DFT results

1. monoclinic Mg2Ga5 [C2/m]: DFT (r2SCAN) plasma frequency 8.35 eV, rms Fermi velocity 12.1 ×10⁵ m/s, resistivity times mean free path 8.97 ×10⁻¹⁶ Ω m², lowest plasma frequency 8.16 eV, highest plasma frequency 8.46 eV, resistivity times mean free path along best axis 8.64 ×10⁻¹⁶ Ω m²
2. amorphous Se0.49Ga0.26Ge0.25: r2SCAN+rVV10 (remark: a learned potential made the glass; its conductivities tend to be high) Cahill-Pohl minimum thermal conductivity at 300 K 0.44 W/(m K), Cahill-Pohl minimum thermal conductivity at high temperature 0.45 W/(m K), longitudinal speed of sound 3.30 km/s, transverse speed of sound 1.86 km/s
3. monoclinic Cd6S5Se [C2/m]: PET-MAD-S 1.6 (machine-learned potential) lowest optical phonon at the zone centre (negative if imaginary) 70.04 cm⁻¹
4. rhombohedral ordered In1.5Al0.5O3 [R-3], (11-20) slab, terminated by half a plane of O over In and 2 O, from the bulk band edges: DFT (r2SCAN) surface electron affinity 4.32 eV
5. cubic ZrAuAl [F-43m]: DFT (LDA) shear modulus (Hill average) 60.71 GPa, Young's modulus (Hill average) 158.6 GPa, elastic constant C11 203.6 GPa, elastic constant C12 103.0 GPa, elastic constant C44 68.84 GPa
6. monoclinic Co5Ge3 [C2/c]: DFT (r2SCAN) net moment 0.00 μB/atom
7. interface between crystalline Ta3Lu and a-HfO2, with 4.5 interfacial O atoms per nm²: DFT (r2SCAN) (remark: a learned potential made the glass) work function of the parted electrode 3.842 eV, unrelaxed work of separation 3.722 J/m²
8. HfTe2 [R-3m], sheet, 1 layer: HSE12 (remark: doubtful) surface electron affinity 4.59 eV
9. Sr2Bi2O5 [P21/m], Li on Sr's site, site 2e at 0.11 0.25 0.15, in the growth that favours it most: r2SCAN with HSE06 band edges (remark: further charges may be stable) formation energy with Fermi level in mid gap 1.75 eV
10. tetragonal HfGeO4 [I41/amd]: r2SCAN+D3(BJ) static permittivity 13.4
11. HgMnTeO6 [P312]: r2SCAN+U site moments (Mn) 2.63 μB
12. rhombohedral Al2(CN2)3 [R-3c]: DFT (r2SCAN) rms displacement along one axis at 0 K (Al) 0.046 Å, rms displacement along one axis at 0 K (C) 0.054 Å, rms displacement along one axis at 0 K (N) 0.057 Å
13. tetragonal GdCoC [P42/mmc]: DFT (r2SCAN) (remark: metallic, and in good metals electrons carry most of the heat) bulk over shear modulus 2.35, longitudinal sound speed 5.02 km/s, transverse sound speed 2.61 km/s, mean sound speed 2.92 km/s, Debye temperature 348 K, minimum lattice thermal conductivity 0.91 W/(m K)
14. monoclinic La(CN2)Cl [P21/m]: DFT (r2SCAN) strongest infrared line 2058 cm-1, strongest infrared line's intensity 4445 km/mol, total infrared intensity 6076 km/mol, highest polar longitudinal frequency 2178 cm-1
15. tetragonal RbAmTe4 [P4/nbm]: r2SCAN+rVV10 plasma frequency 1.55 eV, rms Fermi velocity 2.56 ×10⁵ m/s, resistivity times mean free path 69.6 ×10⁻¹⁶ Ω m², lowest plasma frequency 0.14 eV, highest plasma frequency 1.89 eV, resistivity times mean free path along best axis 47.2 ×10⁻¹⁶ Ω m²
16. tetragonal Sc2IO6 [P42/mnm]: DFT (r2SCAN) resistivity times mean free path along worst axis 54.3 ×10⁻¹⁶ Ω m²